Crystal, Symmetry, Case, Theory, Remark, Result, observed
BaH2O4Sn2, "P2_1/m, no. 11", -, r2SCAN+rVV10, -, vibrational free energy at 50 K 105 meV per atom; vibrational free energy at 100 K 102 meV per atom; vibrational free energy at 200 K 88 meV per atom; vibrational free energy at 298 K 66 meV per atom; vibrational free energy at 600 K -34 meV per atom; vibrational free energy at 1000 K -218 meV per atom, -
AsBaO6Rh, "P312, no. 149", evaluated at temperature T = 300 K, r²SCAN, -, median free path ℓ of the phonons that carry heat 23 nm; median group velocity vg of the heat carriers 2.6 km s⁻¹; median phonon lifetime (heat-carrying modes) 10 ps, -
C15H9NO6, "P-1, no. 2", -, r2SCAN+rVV10, -, distance between the nearest hydrogen and oxygen atoms 0.99 Å; distance between the nearest carbon and hydrogen atoms 1.08 Å; distance between the nearest oxygen and nitrogen atoms 1.22 Å; distance between the nearest carbon and oxygen atoms 1.24 Å; closest C–C contact distance 1.35 Å, -
O6ScTaZr, "P4_2nm, no. 102", -, LMBJ, doubtful, me* 0.99 mₑ, -
BaO, "P6_3/mmc, no. 194", -, r²SCAN, -, E_above_hull 10 meV per atom; cohesive energy Ec 5.19 eV atom⁻¹; D_calc 6.05 g cm⁻³, "BaO (Fm-3m): cohesive energy 235 kcal/mol; BaO (halite, Fm-3m): density 6.09 g/cm³ (calculated from molar volume)"
BiSe4Sr2, "Pbam, no. 55", -, r2SCAN+rVV10, -, "ε″ (interband, 3 eV) 5.2; ε″ (interband, 5 eV) 6.4", -
CuIr3La2Sn4, "P-4m2, no. 115", -, r²SCAN, -, "ε″ (interband, 0.5 eV) 73; ε″ (interband, 0.75 eV) 56; ε″ (interband, 1 eV) 34; ε″ (interband, 1.25 eV) 26; ε″ (interband, 1.5 eV) 15; ε″ (interband, 2 eV) 13", -
In2O, -, "sheet, two layers, turned 180°, In over In", LDA, -, electronic density of states near the Fermi level (within about 0.2 eV) 0.112 states/eV per atom, -
Ba2LaBiO6, C2/m, Mn on Bi's site, r2SCAN with HSE06 band edges, further charges may be stable, ZPL (e⁻ capture at q = 0) 2.26 eV; Franck–Condon shift for electron capture at charge 0 0.62 eV; average vibrational quantum for electron capture by a centre of charge 0 57 meV; Huang–Rhys factor (lower bound) for electron capture in the 0 charge state 10.9; luminescence band maximum for radiative capture of an electron by the defect with charge 0 1.64 eV, -
O6ScY3, "Ia-3, no. 206", -, r²SCAN, -, band gap pressure coefficient 15.0 meV/GPa; calculated dE_g/d ln V -2.30 eV; calculated hydrostatic deformation potential of the lowest direct gap (dE/d ln V) -2.41 eV; bulk modulus B 154 GPa, -
B4Pr2Rh5 (010) surface, "Fmmm, no. 69", -, RPBE, -, ΔE_ads of undissociated N2 at the RPBE level -0.77 eV, -
In2Te3, C2/m, "sheet, 1 layer", optPBE-vdW, -, calculated energy gap 0.7 eV, "bulk In2Te3 (β, F-43m): band gap 1.02 eV (300 K, indirect, optical)"
ordered LaZnGe0.5Sn0.5, "P-6m2, no. 187", -, r²SCAN, -, incompressibility 71 GPa, -
AuC2V3, "P6_3/mmc, no. 194", -, r²SCAN, -, lightness in the CIE L*a*b* color space 80; a* coordinate in CIELAB color space 4; CIE b* 6; colour coordinate C* (CIELAB) 7, -
EuGe3Pd, "I4mm, no. 107", -, r²SCAN, -, magnitude of e²qQ/h at the Pd site 39.5 MHz; position of the highest-frequency peak in the palladium NQR spectrum 11.8 MHz, -
Ag2P2Si, "I-42d, no. 122", -, r2SCAN shifted to the HSE06 gap, -, "calculated absorption threshold measured from the band-gap energy 1.37 eV; E_onset (direct absorption, α = 10/μm) 2.47 eV; 589 nm absorption coefficient due to k-conserving transitions 1.2 per μm; η_max of an ideal 0.5 μm thick solar cell (direct transitions only) 5.3 %", -